{"compound": "hexagonal lithium peroxide", "space_group": "P63/mmc", "method": "r2SCAN", "Frohlich coupling (hole)": 7.1, "Frohlich coupling (electron)": 3.3}
{"compound": "B1 zinc oxide", "method": "r2SCAN", "Frohlich coupling (hole)": 2.5, "Frohlich coupling (electron)": 1.1}